1. orthorhombic Au$_{2}$Cu$_{2}$Pd in Cmc2$_{1}$: r2SCAN meta-GGA reflectivity for light of wavelength 450 nm 54 %, reflectivity for light of wavelength 550 nm 60 %, reflectivity for light of wavelength 633 nm 63 %, reflectivity for light of wavelength 650 nm 63 %
2. rhombohedral CaRb$_{4}$F$_{6}$ in R$\bar{3}$c: r2SCAN meta-GGA V$_{zz}$ at the Ca nucleus 0.057 ×10²¹ V/m², Ca quadrupolar asymmetry parameter η$_{Q}$ 0.00, modulus of the calcium nuclear quadrupole coupling e²Qq/h 0.056 MHz, highest Ca NQR frequency 0.012 MHz, V$_{zz}$ at the F nucleus -0.66 ×10²¹ V/m², F quadrupolar asymmetry parameter η$_{Q}$ 0.46
3. Mg4Ag2Ga in R-3m: r2SCAN meta-GGA shortest Mg–Ag distance 2.78 Å, shortest Mg–Ga distance 2.87 Å
4. tetragonal AlBa$_{2}$O$_{3}$Cl in P4/nmm: r2SCAN+D3(BJ) heat of formation -3.08 eV atom⁻¹
5. a-ZrO$_{2}$ with a Sb metal gate: r2SCAN meta-GGA (remark: a learned potential made the glass; this method failed a lab check: effective work function on HfO₂) eWF 4.57 eV
6. orthorhombic rubidium tetrabromozincate in Pnma: r2SCAN meta-GGA heat of formation -1.64 eV atom⁻¹
7. 21R-silicon carbide in R3m, interstitial Li (Li$_{\mathrm{i}}$): r2SCAN with HSE06 band edges (0/+) level relative to the valence band maximum 2.67 eV, (0/+) level's depth below the conduction band minimum 0.07 eV
8. orthorhombic AlCr in Pnma: HSE06 hybrid DFT (remark: doubtful: the moment doesn't fit the electron count, so bands are partly filled on this k-mesh) computed energy gap between occupied and unoccupied states 0.000 eV, largest atomic spin magnetic moment 3.125 μB
9. orthorhombic Hg$_{2}$AsCl in Pmma: r2SCAN+rVV10 cell volume per atom 27.7 Å^3/atom
10. tetragonal AgCrY$_{2}$C in P4/mmm: r2SCAN meta-GGA ρ × λ (worst axis) 28.3 ×10⁻¹⁶ Ω m², current spin polarisation P 14 %
11. Sr2ZrIrO6 in #225: HSE06 hybrid DFT max abs(m) in Ir atomic spheres 0.51 μB
12. monoclinic ZnCu$_{2}$SiSe$_{3}$S(11$\bar{1}$) slab in Cm, outermost layer Cu, subsurface Se and, on the other side, outermost layer Se, subsurface Si: r2SCAN meta-GGA mean specific surface energy 0.58 J m-2, mean direction-averaged surface stress (tensile positive) 0.5 N/m